Computed values

formula	space group	functional	result
1T-ZrTe2	P-3m1	PBEsol + spin-orbit coupling	root-mean-square Fermi velocity 0.50 ×10⁶ m/s; density of states at the Fermi level for both spins 0.40 per eV per atom; λ 0.38; transport electron-phonon coupling constant 0.46; phonon energy ħω where cumulative λ_tr(ω) reaches λ_tr/2 14 meV; phonon energy at 50% accumulation of the 77 K electrical resistivity 13 meV
PaO2	Fm-3m	PBEsol + spin-orbit coupling	root-mean-square Fermi velocity 0.19 ×10⁶ m/s; electron–phonon coupling-weighted log-average phonon energy ħω_log 34 meV; root-mean-square phonon energy ħω_2 weighted by electron–phonon coupling 40 meV; λ⟨ω²⟩ 560 meV²; phonon energy ħω where cumulative λ(ω) reaches λ/2 42 meV; phonon cutoff energy 64 meV
Hg1 La1 Pd1	P-62m	r2SCAN	root-mean-square Fermi velocity 0.39 ×10⁶ m/s; electron–phonon coupling-weighted log-average phonon energy ħω_log 8.7 meV; root-mean-square phonon energy ħω_2 weighted by electron–phonon coupling 10 meV; λ⟨ω²⟩ 54 meV²; phonon energy ħω where cumulative λ(ω) reaches λ/2 9.5 meV; phonon cutoff energy 17 meV
C3 Ga1 Nb4	P63/mmc	r2SCAN	root-mean-square Fermi velocity 0.46 ×10⁶ m/s; electron–phonon coupling-weighted log-average phonon energy ħω_log 29 meV; root-mean-square phonon energy ħω_2 weighted by electron–phonon coupling 41 meV; λ⟨ω²⟩ 690 meV²; phonon energy ħω where cumulative λ(ω) reaches λ/2 25 meV; phonon cutoff energy 82 meV